First-principles data

When GeCPH6Cl3 in P1, no. 1 is calculated with r²SCAN+rVV10, the energy above the ground-state hull is 0.0 meV atom⁻¹, the cohesive energy is 3.27 eV per atom and the theoretical density is 2.12 g/cm³.
We ran r²SCAN+rVV10 shifted to the HSE06 gap on YBiSe3 in P2_1/m, no. 11 and found that its refractive index extrapolated to infinite wavelength is 3.03, its clamped-ion dielectric permittivity ε(∞) is 9.17, its refractive index at a wavelength of 589 nm is 3.63, its zero-frequency electronic birefringence Δn(0) is 0.231, its birefringence Δn at 589 nm is 0.422 and its direct absorption edge (α = 1 μm⁻¹) is 2.02 eV.
We ran DFT-PBEsol on Al2Se3S2 in Cm, no. 8 and found that its cell volume per atom is 22.3 Å³/atom.
We ran r²SCAN+rVV10 on Rb2PtSeS in Imm2, no. 44 and found that its Pt–S nearest-neighbor distance is 2.39 angstrom, its Pt–Se nearest-neighbor distance is 2.48 angstrom and its Rb–S nearest-neighbor distance is 3.36 angstrom.
When Pd substituting for Ir in Sr2IrNi in R3m (1 in 7) is calculated with DFT-PBEsol, the density of states within about 0.4 eV of the Fermi energy is 1.053 states/eV per atom.
When LaFe2Ga2C in P4/mmm is calculated with DFT (r2SCAN), the La-5d N(EF) per eV per La atom is 0.70, the La-4f N(EF) per eV per La atom is 0.078, the Fe-3d N(EF) per eV per Fe atom is 0.50, the Ga-4s N(EF) per eV per Ga atom is 0.027, the Ga-4p N(EF) per eV per Ga atom is 0.21 and the C-2p N(EF) per eV per C atom is 0.13.
When amorphous Si59Al41 oxynitride with 59% N is calculated with r²SCAN+rVV10 (remark: a learned potential made the glass), the mass per unit volume is 3.00 g/cm³.
We ran r²SCAN+rVV10 with HSE06 band edges on a Ru4Si3 (010) (Pnma) contact to CaPtF6 (01-12) (R-3) (remark: this method failed a lab check: a barrier's change between two metals on one substrate) and found that its n-type Schottky barrier is 0.924 eV and its p-type Schottky barrier is 3.72 eV.